Rb₂LaNpO₆ (rubidium lanthanum neptunium oxide) (Fm3̄m)
functional: DFT (r2SCAN)
nearest neighbours (Np–O): 2.02 Å
nearest neighbours (La–O): 2.40 Å
nearest neighbours (Rb–O): 3.13 Å